DFT results

PET-MAD-S 1.6 (machine-learned potential) predicts that β-Sn [I4_1/amd] has a volume of the unit cell (4 atoms) of 110.3 Å³ and a volume per atom of 27.58 Å³.
DFT-PBEsol gives Ba2CaF6 [P-3m1] a volume of the unit cell of 156.1 Å³ and a number of formula units Z of 1.
rev-vdW-DF2 gives TiZr3S4Se4 [P3m1] a volume of the unit cell of 274.5 Å³, a number of formula units Z of 1 and a volume per atom of 22.87 Å³.
r²SCAN+rVV10 predicts that CsTl3Cl6 [P2_1/c] has a volume of the unit cell (20 atoms) of 639.2 Å³.